Computed values

We ran DFT-PBE on TiMoN2 [P-3m1] and found that its unit cell volume is 39.60 Å³ and its number of atoms in the cell is 4.
We ran DFT-r2SCAN on N<sub>2</sub>ScTi [R-3m] and found that its unit cell volume (hexagonal axes, 12 atoms) is 123.6 Å³ and its volume per atom is 10.30 Å³.
When Pb<sub>3</sub>SeTe<sub>2</sub> [P-3m1] is calculated with CHGNet 0.3.0 (machine-learned potential), the unit cell volume is 202.0 Å³, the number of atoms in the cell is 6 and the volume per atom is 33.67 Å³.
We ran vdW-DF3-opt2 on 1T-niobium ditelluride [P-3m1] and found that its unit cell volume (3 atoms) is 79.82 Å³.
We ran MACE-MPA-0 (machine-learned potential) on Ag<sub>2</sub>LiSn [P4<sub>2</sub>/mmc] and found that its unit cell volume is 301.0 Å³ and its number of atoms in the cell is 16.
We ran AM05 on Pb2SSe [R-3m] and found that its unit cell volume (hexagonal axes, 12 atoms) is 332.8 Å³.
We ran DFT-r2SCAN on CaTc<sub>2</sub> [P6<sub>3</sub>/mmc] and found that its unit cell volume (Z = 4) is 218.0 Å³ and its volume per atom is 18.17 Å³.
When Cd<sub>4</sub>PbS<sub>8</sub>Sn<sub>3</sub> [Pmm2] is calculated with DFT-r2SCAN, the unit cell volume is 364.3 Å³, the number of atoms in the cell is 16 and the volume per atom is 22.77 Å³.